Computed values

Ti-Ir-Au compound Ti<sub>4</sub>IrAu in P4/mmm, (110)-oriented surface, thickness t = 4.3 Å; HSE06 (remark: doubtful: it includes the strain energy of another functional's geometry); surface energy: 2.2 J/m²